DFT results

r²SCAN+SOC run on magnesium zirconium oxide MgZrO3 (R-3, #148), CB electrons finished: Seebeck coefficient α for a doping density of 1e+18/cm³ at 300 K = -797 μV/K, Seebeck coefficient α for a doping density of 1e+19/cm³ at 300 K = -599 μV/K, Seebeck coefficient α for a doping density of 1e+20/cm³ at 300 K = -400 μV/K, Seebeck coefficient α for a doping density of 1e+21/cm³ at 300 K = -201 μV/K
r²SCAN+SOC run on RbH5P2O8 (C2/c, #15), CB electrons finished: Seebeck coefficient α for a doping density of 1e+18/cm³ at 300 K = -408 μV/K, Seebeck coefficient α for a doping density of 1e+19/cm³ at 300 K = -217 μV/K, Seebeck coefficient α for a doping density of 1e+20/cm³ at 300 K = -70 μV/K
r²SCAN+SOC run on sodium magnesium aluminum fluoride Na2MgAlF7 (Imma, #74), CB electrons finished: Seebeck coefficient α for a doping density of 1e+18/cm³ at 300 K = -422 μV/K, Seebeck coefficient α for a doping density of 1e+19/cm³ at 300 K = -230 μV/K, Seebeck coefficient α for a doping density of 1e+20/cm³ at 300 K = -77 μV/K
HSE06+SOC run on Zn3BeTe4 (P-43m), electrons finished: Seebeck coefficient α for a doping density of 1e+18/cm³ at 300 K = -472 μV/K, Seebeck coefficient α for a doping density of 1e+19/cm³ at 300 K = -283 μV/K, Seebeck coefficient α for a doping density of 1e+20/cm³ at 300 K = -134 μV/K, Seebeck coefficient α for a doping density of 1e+21/cm³ at 300 K = -55 μV/K
r²SCAN+SOC run on barium scandium telluride Ba3ScTe5 (P63/mcm, #193), CB electrons (remark: The undoped crystal's own electrons and holes change the coefficient by 10 μV/K or more up to 10²¹ per cm³ at 300 K, up to 10²¹ at 600 K and up to 10²¹ at 900 K, and the second set's often at heavier doping and lower temperature too. Those values, of which some even have their sign reversed, hang on the overlap, and on giving electrons and holes the same relaxation time. r2SCAN can close a real gap. HSE06 gives these bands no gap) finished: Seebeck coefficient α for a doping density of 1e+18/cm³ at 300 K = -4 μV/K, Seebeck coefficient α for a doping density of 1e+19/cm³ at 300 K = -4 μV/K, Seebeck coefficient α for a doping density of 1e+20/cm³ at 300 K = -5 μV/K, Seebeck coefficient α for a doping density of 1e+21/cm³ at 300 K = 11 μV/K
r²SCAN+SOC run on ordered Mg0.5Cd0.5Se (Pmc21, #26), CB electrons finished: Seebeck coefficient α for a doping density of 1e+18/cm³ at 300 K = -272 μV/K, Seebeck coefficient α for a doping density of 1e+19/cm³ at 300 K = -106 μV/K, Seebeck coefficient α for a doping density of 1e+20/cm³ at 300 K = -28 μV/K
HSE06 hybrid DFT run on KPrPdO3 (C2/m), electrons finished: Seebeck coefficient α for a doping density of 1e+18/cm³ at 300 K = -613 μV/K, Seebeck coefficient α for a doping density of 1e+19/cm³ at 300 K = -415 μV/K, Seebeck coefficient α for a doping density of 1e+20/cm³ at 300 K = -221 μV/K, Seebeck coefficient α for a doping density of 1e+21/cm³ at 300 K = -45 μV/K
r²SCAN+SOC run on Cd(BH4)2 (P42nm, #102), holes finished: Seebeck coefficient α for a doping density of 1e+18/cm³ at 300 K = 662 μV/K, Seebeck coefficient α for a doping density of 1e+19/cm³ at 300 K = 465 μV/K, Seebeck coefficient α for a doping density of 1e+20/cm³ at 300 K = 278 μV/K, Seebeck coefficient α for a doping density of 1e+21/cm³ at 300 K = 141 μV/K